Bi2CaO4 in Pnma was studied in r²SCAN, where its cell volume V equals 446.9 Å³ and its number of formula units Z equals 4.

AgGaP2S6 in C2 was studied in DFT-LDA, where its cell volume V (20 atoms) equals 386.8 Å³ and its volume per atom equals 19.34 Å³.

Within rev-vdW-DF2, SrBi2O4 in C2/m is found to have a cell volume V of 509.8 Å³, a number of atoms in the cell of 28 and a volume per atom of 18.21 Å³.

Within r²SCAN, InPd2La2 in P4/mbm is found to have a cell volume V (Z = 2) of 248.6 Å³.

Within r2SCAN+D3(BJ), SnNbTe2SSe in Pm is found to have a cell volume V of 164.3 Å³ and a number of formula units Z of 1.

La3PdGa5O14 in P321 was studied in r²SCAN, where its cell volume V (Z = 1) equals 302.9 Å³.

Within GGA-PBEsol, InGa3O6 in Cm (remark: doubtful) is found to have a cell volume V of 218.8 Å³ and a number of formula units Z of 2.

CaTiO2S in P4/mmm was studied in DFT-LDA, where its cell volume V (5 atoms) equals 70.54 Å³.

Zr4MgC3 in R-3m was studied in r²SCAN, where its cell volume V (hexagonal axes, 24 atoms) equals 385.0 Å³.

NiPt in R-3m was studied in r²SCAN, where its cell volume V (hexagonal axes, 6 atoms) equals 80.42 Å³ and its volume per atom equals 13.40 Å³.

NaFr3Cl4 in Amm2 was studied in r2SCAN+rVV10, where its cell volume V (Z = 2) equals 599.5 Å³.

MnAu2Ga in Fm-3m was studied in OFR2, where its cell volume V equals 254.3 Å³ and its number of formula units Z equals 4.

Within HSE, Pb5S4Te in I-4m2 is found to have a cell volume V of 762.9 Å³ and a number of formula units Z of 2.

Within r²SCAN, Ni4GeSi in P-6m2 is found to have a cell volume V of 66.55 Å³, a number of formula units Z of 1 and a volume per atom of 11.09 Å³.

SnHf3O8 in Amm2 was studied in GGA-PBEsol, where its cell volume V equals 263.8 Å³ and its number of formula units Z equals 2.

GaAs in P63/mmc was studied in GGA-PBE, where its cell volume V (4 atoms) equals 79.46 Å³.

fluorite-type Al2Pt was studied in MACE-MPA-0 (machine-learned potential), where its cell volume V (Z = 4) equals 208.8 Å³.

Ga2Mg6CaSr3 in R3m was studied in GGA-PBEsol, where its cell volume V (hexagonal axes, 36 atoms) equals 976.6 Å³ and its volume per atom equals 27.13 Å³.

Within GGA-PBEsol, Ca4S3 in R-3m is found to have a cell volume V (hexagonal axes) of 528.0 Å³ and a number of atoms in the cell of 21.

Within r²SCAN, Zn4RhNi in C2/m is found to have a cell volume V of 154.8 Å³ and a number of atoms in the cell of 12.

Ni3Pd2RuFe2 in Pmm2 was studied in GGA-PBE, where its cell volume V equals 102.3 Å³ and its number of formula units Z equals 1.

WNbSTe3 in P3m1 was studied in vdW-DF-cx, where its cell volume V (6 atoms) equals 142.8 Å³ and its volume per atom equals 23.80 Å³.

MgSe in I-43m was studied in DFT-LDA, where its cell volume V equals 512.6 Å³ and its number of atoms in the cell equals 16.

Within DFT-LDA, ZnNiRuTi in Pmmm is found to have a cell volume V (Z = 1) of 49.64 Å³ and a volume per atom of 12.41 Å³.